First-principles data

compound & space group & functional & result \\
\hline
WReO6 & P4/mmm & PET-MAD-S 1.6 (machine-learned potential) & volume of the unit cell (Z = 1) 107.3 Å³ \\
UPtAl & P-62m & r2SCAN & volume of the unit cell (Z = 3) 179.1 Å³ \\
TmAsS & Pnma & r2SCAN & volume of the unit cell 238.9 Å³; number of formula units Z 4; volume per atom 19.91 Å³ \\
In2Ga3Al3Sb8 & P3m1 & HSE06 & volume of the unit cell 488.8 Å³; number of formula units Z 1 \\
Rb2NaAgTiSe4 & C222 & r2SCAN & volume of the unit cell (Z = 2) 569.6 Å³; volume per atom 31.65 Å³ \\
LaTi2Al20 & Fd-3m & vdW-DF2 & volume of the unit cell 3340 Å³; number of atoms in the cell 184 \\
ZnInNO & Pmc21 & vdW-DF3-opt1 & volume of the unit cell 110.1 Å³; number of atoms in the cell 8 \\
Cd$_6$S$_2$SeTe$_3$ & P3m1 & PBEsol & volume of the unit cell (12 atoms) 359.1 Å³ \\
diiron trioxide & Ibca & r²SCAN+U & volume of the unit cell (80 atoms) 836.0 Å³; volume per atom 10.45 Å³ \\
Rb3V2F9 & R3m & r²SCAN+U & volume of the unit cell (hexagonal axes, 42 atoms) 702.2 Å³ \\
Ni & Fm-3m & PBE & volume of the unit cell (4 atoms) 43.50 Å³ \\
LiSbOTe & R3m & PBEsol & volume of the unit cell (hexagonal axes) 228.5 Å³; number of formula units Z 3 \\